Calculated properties

Task: estimate the HSE06 result for orthorhombic Pb3SnSeTe2S (Pmm2) ((001) plane strained biaxially by +0.8%).
Answer: longest distance from Se to its first shell of neighbours 3.183 Å and strain normal to the (001) plane -0.690 %